1. tetragonal Sr<sub>5</sub>Zn<sub>3</sub> in P4/mmm, #123: r2SCAN interband ε2 (3 eV) 3.7, interband ε2 (5 eV) 3.6
2. orthorhombic Fe<sub>2</sub>CoAl in Immm, #71: r2SCAN+DMFT at 600 K with a fixed double counting, paramagnetic, with an assumed rate for phonons resistivity at 600 K by DMFT 123 μΩ cm, Seebeck coefficient at 600 K by DMFT -5.1 μV/K
3. monoclinic Ge<sub>4</sub>SiS<sub>6</sub> in Cc, #9: r2SCAN+D4 density 3.22 g/cm³, energy above competing phases 117 meV/atom
4. tetragonal MnFeAl<sub>4</sub> in P4/mmm, #123: r2SCAN+DMFT at 600 K with a fixed double counting, paramagnetic paramagnet's gap by DMFT 0.0 eV, largest instantaneous local moment along one axis by DMFT 2.16 μB
5. monoclinic C<sub>8</sub>H<sub>12</sub>N<sub>2</sub>O<sub>8</sub>Zn in P2<sub>1</sub>/c, #14: r2SCAN+rVV10 distance to the next valence band 0.00 eV
6. defect zinc-blende Si<sub>3</sub>P<sub>4</sub>, O<sub>P</sub> center, under the most favorable growth conditions for the defect: r2SCAN with HSE06 band edges formation energy with Fermi level at valence band top (charge +1) 1.87 eV, formation energy with Fermi level at valence band top (charge 0) 2.52 eV, formation energy with Fermi level at valence band top (charge -1) 3.47 eV
7. Fr3BiO4 in P-1: r2SCAN+rVV10 nearest neighbours (Bi–O) 2.02 Å, nearest neighbours (Fr–O) 2.88 Å
8. Cr2MoO8 in Cm: r2SCAN+U+rVV10 shifted to the HSE06 gap refractive index at long wavelengths 2.34, electronic permittivity 5.50, refractive index at 589 nm 2.53, birefringence at long wavelengths 0.170, birefringence at 589 nm 0.278, Abbe number 6.7
9. BaO in P63/mmc: r2SCAN mean Bader basin volume (Ba) 24.9 Å³, mean Bader basin volume (O) 17.2 Å³
10. tetragonal SrRu<sub>2</sub>As<sub>2</sub> in I4/mmm, #139: r2SCAN density 7.34 g/cm³, energy above competing phases -117 meV/atom, cohesive energy 4.79 eV/atom, states at Fermi level 0.33 per eV per atom
11. orthorhombic RbGaH<sub>2</sub> in Pnma, #62: r2SCAN shifted to the HSE06 gap calculated onset above band gap 0.10 eV, onset of direct absorption at 10 per μm 2.25 eV, direct absorption at 589 nm 0.00 per μm, efficiency of an ideal solar cell 0.5 μm thick by direct absorption 17.6 %
12. tetragonal SrBiS<sub>2</sub>F in P4/nmm, #129, V<sub>Bi</sub> center: r2SCAN+rVV10 with HSE06 band edges (remark: By its imaginary polar vibration the perfect crystal would distort at 0 K, and these numbers are for the undistorted form) transition level above valence band (+3/+1) 0.27 eV, transition level below conduction band (+3/+1) 0.96 eV, transition level above valence band (+1/-1) 0.60 eV, transition level below conduction band (+1/-1) 0.63 eV
13. tetragonal Ti<sub>3</sub>Pd<sub>12</sub>Ag in P4/mmm, #123: r2SCAN mean Bader basin volume (Ti) 9.5 Å³, mean Bader basin volume (Pd) 16.3 Å³, mean Bader basin volume (Ag) 15.4 Å³
14. TlHBr2 in I4/mcm: PET-OMat-S (machine-learned potential) shear modulus (Hill average) 5.84 GPa, Young's modulus (Hill average) 15.30 GPa, elastic constant C11 23.53 GPa, elastic constant C12 14.55 GPa, elastic constant C13 8.44 GPa, elastic constant C33 16.21 GPa
15. PdSi/Si(100), with interfacial Ba: r2SCAN interface energy 0.81 J/m²
16. orthorhombic Ba<sub>9</sub>Cd<sub>4</sub>Sb<sub>8</sub>Te in Imm2, #44: r2SCAN+rVV10 lattice thermal conductivity along a at 300 K by the Boltzmann equation in r2SCAN 1.23 W/(m K), lattice thermal conductivity along b at 300 K by the Boltzmann equation in r2SCAN 0.62 W/(m K), lattice thermal conductivity along c at 300 K by the Boltzmann equation in r2SCAN 0.81 W/(m K), free path beyond which half of the heat is carried at 300 K by the Boltzmann equation in r2SCAN 16.9 nm, mean lattice thermal conductivity with one isotope of each element at 300 K by the Boltzmann equation in r2SCAN 0.89 W/(m K), share of the heat-carrying phonons' scattering that is by four-phonon collisions at 300 K by the Boltzmann equation in r2SCAN 7.8 %